DFT results

compound  space group  functional  remark  result
NbCu3  I4/mmm  PET-OMAD-S (machine-learned potential)  -  conventional cell volume (8 atoms) 103.8 Å³
trigonal In7GaTeSe7  P3m1  PET-MAD-S 1.6+D3(BJ) (machine-learned potential)  -  conventional cell volume (16 atoms) 469.1 Å³
tetragonal La2Pt4AuP3  P-4m2  r²SCAN  -  conventional cell volume (Z = 1) 188.0 Å³
rhombohedral Gd2ZrPt2  R-3  r²SCAN  -  conventional cell volume (hexagonal axes, 45 atoms) 1053 Å³
Fe2Ni2Tl2TeS3  C2  GGA-PBEsol  not the ground state  conventional cell volume (20 atoms) 377.2 Å³
tetragonal GeBiInTe4  I-4m2  GGA-PBEsol  -  conventional cell volume (Z = 2) 454.5 Å³
ferroelectric LiTaO3  -  HSE  -  conventional cell volume (hexagonal axes) 315.0 Å³; number of formula units Z 6
HfTaN2  P-6m2  GGA-PBEsol  -  conventional cell volume (4 atoms) 44.37 Å³
Ba7Sr8MnO16  C2/m  r²SCAN  -  conventional cell volume 1190 Å³; number of formula units Z 2; volume per atom 18.60 Å³
orthorhombic La3V4O12  Pmm2  GGA-PBE  -  conventional cell volume (19 atoms) 227.2 Å³; volume per atom 11.96 Å³
trigonal BaI2  P-3m1  PBEsol+D3(BJ)  -  conventional cell volume 140.5 Å³; number of atoms in the cell 3; volume per atom 46.85 Å³
Hg2AuBi  F-43m  r²SCAN  -  conventional cell volume 385.8 Å³; number of formula units Z 4
cubic NaZnPbSb  F-43m  vdW-DF3-opt2  -  conventional cell volume (16 atoms) 427.9 Å³; volume per atom 26.74 Å³
orthorhombic Er2OS2  Pnma  r²SCAN  -  conventional cell volume 375.4 Å³; number of formula units Z 4
trigonal GaBNP  P3m1  LDA  -  conventional cell volume (4 atoms) 51.37 Å³
Cs2NaLiTe2  P-4m2  TM  -  conventional cell volume (6 atoms) 222.0 Å³